DFT results

* monoclinic ZrHfSeS₅ (space group Pm), evaluated at temperature T = 600 K: r²SCAN+rVV10 median group velocity of heat-carrying phonons along the direction of lowest thermal conductivity 1.6 km s⁻¹, median lifetime of heat-carrying phonons along the direction of lowest thermal conductivity 34 ps
* monoclinic GaPtRh₆ (space group C2/m): r2SCAN electric field gradient (EFG) V_zz at gallium nuclei -0.75 ×10²¹ V/m², EFG asymmetry parameter η at the Ga site 0.11, magnitude of e²qQ/h at the Ga site 3.10 MHz, highest NQR transition frequency for Ga 1.56 MHz
* monoclinic In₂BaO₄ (space group P2₁/m): r2SCAN effective mass of holes at 2° to the a-axis 1.4 m₀, hole effective mass along [010] 3.5 m₀, hole eff. mass (2° from ab-plane normal) 8.3 m₀
* monoclinic Ga₂Ba₃Sb₄ (space group C2/m), holes: r²SCAN with spin–orbit coupling (remark: The undoped crystal's own electrons and holes change the coefficient by 10 μV/K or more up to 10²⁰ per cm³ at 300 K, up to 10²¹ at 600 K and up to 10²¹ at 900 K, and the second set's often at heavier doping and lower temperature too. Those values, of which some even have their sign reversed, hang on the overlap, and on giving electrons and holes the same relaxation time. r2SCAN can close a real gap. HSE06 gives these bands no gap) S (600 K, doping 1e+18 cm⁻³) 0 uV/K, S (600 K, doping 1e+19 cm⁻³) 1 uV/K, S (600 K, doping 1e+21 cm⁻³) 48 uV/K
* rhombohedral NiLaGe₂ (space group R3̄m): PBEsol (ρλ)_ab 19.48 10⁻¹⁶ Ω m², product of resistivity and electron mean free path along the c direction 19.20 10⁻¹⁶ Ω m²
* tetragonal ZnBa₃ON₂ (space group P4/mmm): r2SCAN specific isochoric heat capacity c_v at T = 298 K 0.302 J/(g K)
* tetragonal AgPd₂W (space group P4/mmm): r2SCAN perceptual lightness L* 79, CIELAB red-green coordinate a* 5, CIE 1976 b* coordinate 2, metric chroma C*_ab 5
* tetragonal Pt₁₂PdMn₃ (space group P4/mmm): r2SCAN density of states at the Fermi level with spin-orbit coupling 0.80 per eV per atom
* CaRh6SiAs3 (space group P-6m2): r2SCAN average Ca Bader charge 1.40 e, average Rh Bader charge -0.31 e, average Si Bader charge 0.87 e, average As Bader charge -0.13 e
* orthorhombic Ga₂BaSe₂S₂ (space group Cccm), evaluated at temperature T = 300 K: r²SCAN+rVV10 cutoff frequency for 50% of the phonon heat transport in 100 nm grains 60 cm^-1, cutoff frequency for 90% of the phonon heat transport in 100 nm grains 165 cm^-1
* tetragonal Pt₄PdMnAs (space group P4/mmm): r2SCAN magnitude of the spin contribution to the manganese magnetic moment in the presence of SOC 4.19 μB, total spin moment (SOC included) 4.63 μB per formula unit
* monoclinic C₄H₂CuN₂O₂ (space group C2/c): r²SCAN+rVV10 electron effective mass along c 9.3 m₀, electron m* (∥ b) 23 m₀
* orthorhombic Nb₂O₅ (space group P2₁2₁2₁): r2SCAN (remark: signs depend on the cell's orientation) electro-optic coefficient r52 3.56 pm/V, electro-optic coefficient r41 2.40 pm/V, electro-optic coefficient r63 1.33 pm/V
* triclinic C₁₆H₁₂Cl₄CuN₂O₅ (space group P1̄): r²SCAN+rVV10 ⟨V_Bader⟩(N) 12.9 Å3, ⟨V_Bader⟩(H) 5.1 Å3, ⟨V_Bader⟩(Cu) 10.4 Å3, ⟨V_Bader⟩(C) 9.2 Å3, ⟨V_Bader⟩(O) 16.5 Å3, ⟨V_Bader⟩(Cl) 28.5 Å3
* orthorhombic Mo₂SiS₆ (space group Aem2): HSE06 calculated smallest valence-to-conduction band separation at the same k-point 2.16 eV, calculated band gap including spin-orbit coupling 2.00 eV
* a-(La₂O₃)₀.₈₅₂(HfO₂)₀.₁₄₈: r²SCAN+rVV10 (remark: a learned potential made the glass) mass density ρ_m 6.48 g cm⁻³
* trigonal MnGd₆Si₂S₁₄ (space group P3): r2SCAN occupation n_5d per Gd atom 1.8, occupation n_4f per Gd atom 7.1, occupied Gd 4f band center relative to the valence band maximum -5.08 eV, occupation n_3d per Mn atom 5.3, occupied Mn 3d band center relative to the valence band maximum -2.61 eV, occupation n_3p per Si atom 2.2
* monoclinic Rh₄Ge₃P (space group Pm): r2SCAN closest Rh–P contact distance 2.34 Å, closest Rh–Ge contact distance 2.43 Å
* orthorhombic Ti₇P₂S₂ (space group Imm2): r2SCAN product of resistivity and electron mean free path along the least favourable axis 37.7 ×10⁻¹⁶ Ω m², degree of transport spin polarisation 4 %
* monoclinic TiBa₂OF₆ (space group Cc): r2SCAN Ba phonon band center 100 cm^-1, Ti phonon band center 352 cm^-1, O phonon band center 430 cm^-1, F phonon band center 257 cm^-1
* monoclinic NbK₃O₃S (space group P2₁/m): r2SCAN electric field gradient (EFG) V_zz at niobium nuclei 4.60 ×10²¹ V/m², EFG asymmetry parameter η at the Nb site 0.39, magnitude of e²qQ/h at the Nb site 35.6 MHz, highest NQR transition frequency for Nb 5.86 MHz, electric field gradient (EFG) V_zz at sulfur nuclei 1.43 ×10²¹ V/m², EFG asymmetry parameter η at the S site 0.75
* triclinic AmCl₅ (space group P1̄): r²SCAN+rVV10 ⟨V_Bader⟩(Am) 19.7 Å3, ⟨V_Bader⟩(Cl) 28.1 Å3
* C14H17NO6S (space group P-1): HSE06 calculated smallest valence-to-conduction band separation at the same k-point 3.53 eV, calculated band gap including spin-orbit coupling 3.46 eV
* monoclinic Al₂CaSiO₆ (space group Cc), silicon-on-aluminum antisite (Si_{Al}), Wyckoff 4a (0.3, 0.4, 0.97), at the chemical potential limit that most favors the defect: r²SCAN with HSE06 band edges ΔH_f (E_F = E_VBM + E_g/2) -1.35 eV
* tetragonal Pr₄Na₅Si₄O₁₆F (space group I4̄), phosphorus substituting for silicon (P_{Si}): HSE06 (remark: 4f levels left out) (1+/1-) level relative to the valence band maximum 5.35 eV, (1+/1-) level's depth below the conduction band minimum 0.89 eV
* tetragonal MoO₂(101) on zinc-blende AlSb(110): r²SCAN+rVV10 with HSE06 band edges (remark: this method failed a lab check: a barrier's change between two metals on one substrate) electron injection barrier 1.16 eV, hole injection barrier 0.391 eV
* monoclinic CeLa₂Tl₃Te₆ (space group C2/m): r²SCAN+rVV10 magnetic moment per atom 0.08 Bohr magnetons per atom
* RuAl3 (space group P42/mnm): HSE06 calculated E_gap 0.53 eV
* rhombohedral MoZnF₆ (space group R3̄): HSE06 calculated E_gap 2.29 eV
* V3MoRu2 (space group P4/mmm): r2SCAN V/N 13.7 Å³ per atom
* orthorhombic Al₃Cu₂NiTiSc₂ (space group Amm2): r2SCAN DOS at the Fermi level 0.49 per eV per atom
* orthorhombic GaCuTeSe (space group I2₁2₁2₁), holes: r²SCAN with spin–orbit coupling (remark: The undoped crystal's own electrons and holes change the coefficient by 10 μV/K or more up to 10¹⁸ per cm³ at 600 K and up to 10¹⁹ at 900 K, and the second set's often at heavier doping and lower temperature too. Those values, of which some even have their sign reversed, hang on the gap, and on giving electrons and holes the same relaxation time. r2SCAN usually makes a gap too narrow. HSE06 gives these bands a gap of 1.09 eV) peak relaxation-time-normalized power factor at 300 K with S at least 100 μV K⁻¹ in absolute value 5.9 ×10¹⁰ W/(m K² s), peak relaxation-time-normalized power factor at 600 K with S at least 100 μV K⁻¹ in absolute value 27 ×10¹⁰ W/(m K² s)